Calculated properties

* Li2Sc2HfS6 (C2/m): r2SCAN+SOC valence split off energy 0.12 eV, valence spin splitting 0.00 meV, valence spin splitting coefficient α 0.00 eV Å, conduction spin splitting 0.00 meV, conduction spin splitting coefficient α 0.00 eV Å
* AgZn$_{2}$InTe$_{4}$ (silver zinc indium telluride) (I-42m): r2SCAN+SOC valence split off energy 0.72 eV, valence spin splitting 0.00 meV, conduction spin splitting 0.00 meV
* Sr$_{3}$Ca$_{3}$TiS$_{8}$ (strontium calcium titanium sulfide) (R-3m): r2SCAN+SOC valence split off energy 0.093 eV, valence spin splitting 0.00 meV, valence spin splitting coefficient α 0.00 eV Å, conduction spin splitting 0.00 meV, conduction spin splitting coefficient α 0.00 eV Å
* NaCl-type barium monosulfide: r2SCAN+SOC valence split off energy 0.13 eV, valence spin splitting 0.00 meV, valence spin splitting coefficient α 0.00 eV Å, conduction spin splitting 0.00 meV, conduction spin splitting coefficient α 0.00 eV Å
* MgGa$_{2}$Te$_{4}$ (magnesium gallium telluride) (I-4): r2SCAN+SOC valence split off energy 0.83 eV, valence spin splitting 0.00 meV, valence spin splitting coefficient α 0.12 eV Å, conduction spin splitting 0.00 meV, conduction spin splitting coefficient α 0.08 eV Å
* La6MgSn2S14 (P3): r2SCAN+SOC valence split off energy 0.14 eV, valence spin splitting 0.00 meV, conduction spin splitting 6 meV
* Ba3SrO4 (Cmmm): r2SCAN+SOC valence split off energy 0.27 eV, valence spin splitting 0.00 meV, valence spin splitting coefficient α 0.00 eV Å, conduction spin splitting 0.00 meV, conduction spin splitting coefficient α 0.00 eV Å
* Ca$_{8}$As$_{5}$Br (I-4): r2SCAN+SOC valence split off energy 0.22 eV, valence spin splitting 0.00 meV, conduction spin splitting 0.00 meV
* barium hexafluorostannate (R-3): r2SCAN+SOC valence split off energy 0.059 eV, valence spin splitting 0.00 meV, valence spin splitting coefficient α 0.00 eV Å, conduction spin splitting 0.00 meV, conduction spin splitting coefficient α 0.00 eV Å
* Sr$_{2}$ZnAs$_{2}$ (strontium zinc arsenide) (Ibam): r2SCAN+SOC valence split off energy 0.27 eV, valence spin splitting 0.00 meV, valence spin splitting coefficient α 0.00 eV Å, conduction spin splitting 0.00 meV, conduction spin splitting coefficient α 0.00 eV Å
* RaCd$_{2}$P$_{2}$ (radium cadmium phosphide) (P-3m1): r2SCAN+SOC valence split off energy 0.11 eV, valence spin splitting 0.00 meV, valence spin splitting coefficient α 0.00 eV Å, conduction spin splitting 0.00 meV, conduction spin splitting coefficient α 0.00 eV Å